DFT results

crystal & space group & system & functional & remark & ΔH$_f$ [eV/atom] & experimental value \\
\hline
Hf$_{0.743}$Zr$_{0.257}$S$_2$ & P$\bar{3}$m1, No. 164 & random substitutional alloy & r2SCAN+rVV10 & - & -1.80 & - \\
(Bi$_{0.25}$Sb$_{0.75}$)$_2$S$_3$ & Pnma, No. 62 & random substitutional alloy & r2SCAN+rVV10 & - & -0.35 & - \\
PtCu$_5$ & Cm, No. 8 & - & DFT-r2SCAN & - & -0.07 & - \\
Al2P2Se6 & R3 & - & r2SCAN+rVV10 & - & -0.46 & - \\
Tl$_2$ZnSnCl$_6$ & P1, No. 1 & - & r2SCAN+rVV10 & - & -1.27 & - \\
SrNiMn$_2$ & R3m, No. 160 & - & DFT (LDA) & not the ground state; doubtful: it includes the strain energy of another functional's geometry & 0.67 & - \\
YAt$_3$ & Cmcm, No. 63 & - & r2SCAN+D3(BJ) & - & -1.62 & - \\
WRuIr$_2$Pt & C2/m, No. 12 & - & DFT-r2SCAN & - & -0.28 & - \\
Mn$_2$WO$_5$ & P$\bar{1}$, No. 2 & - & r2SCAN+U & - & -2.17 & - \\
AuCu$_5$Sn$_2$ & Amm2, No. 38 & - & DFT-HSE06 & doubtful: it includes the strain energy of another functional's geometry & -0.04 & - \\
Ti2AlCu & P4/mmm & - & MACE-MPA-0 (machine-learned potential) & - & -0.23 & - \\
CdHgZn$_2$Se$_4$ & P$\bar{4}$2m, No. 111 & - & DFT-PBEsol & - & -0.51 & - \\
Mn3Ga2Al & Cmmm & - & DFT-r2SCAN & - & -0.27 & - \\
Zr$_3$RuZn$_2$ & P4/mmm, No. 123 & - & PET-OMat-S (machine-learned potential) & - & -0.39 & - \\
IrRu3 & P63/mmc & - & OFR2 & - & -0.06 & - \\
OsRuFe2P8 & C2/m & - & DFT (LDA) & doubtful: it includes the strain energy of another functional's geometry & -0.66 & - \\
Rb$_3$BAsP & Cc, No. 9 & - & r2SCAN+rVV10 & - & -0.52 & - \\
Zr6RuZn & I4/mmm & - & DFT-r2SCAN & - & -0.22 & - \\
YNiAuZn & R3m & - & DFT-PBEsol & - & -0.49 & - \\
cadmium germanium phosphide & Pna2$_1$, No. 33 & - & DFT-r2SCAN & - & -0.17 & CdGeP2 (I-42d): formation enthalpy = -0.252 eV/atom \\
LaMg$_2$Sn & P4/mmm, No. 123 & - & DFT-r2SCAN & - & -0.44 & - \\
BaRhI$_6$ & P$\bar{1}$, No. 2 & nonmagnetic calculation & DFT-r2SCAN & - & -0.92 & - \\
Zr$_3$Ga$_4$ & Immm, No. 71 & - & DFT-PBEsol & - & -0.64 & - \\
KYNb$_2$O$_6$ & I$\bar{4}$2m, No. 121 & - & SevenNet-l3i5 (machine-learned potential) & - & -2.56 & - \\